Calculated properties

formula  space group  system  theory  remark  result  lab value
GaCu₂Mn  Fm3̄m, no. 225  I4/mmm symmetry prior to optimization  r²SCAN-L  -  magnetization M 0.92 μB/atom  -
Al₂RhPd₃Ta₂  I4mm, no. 107  -  PET-OMAD-S (machine-learned potential)  -  ΔHf -0.65 eV per atom  -
Au₅Ba₆Sb  Immm, no. 71  -  r2SCAN  -  400–700 nm absorption cross section per volume of a sphere in water in the small-particle limit 28 μm²/μm³; 700–1350 nm absorption cross section per volume of a sphere in water in the small-particle limit 11 μm²/μm³  -
DyTlSe₂  R3̄m, no. 166  -  r²SCAN+rVV10  4f levels left out  E above hull 0.0 meV per atom; theoretical density 7.68 g/cm3; SOC-corrected formation energy -1.574 eV per atom  density = 7.44 g/cm³ (α-NaFeO2 type, X-ray)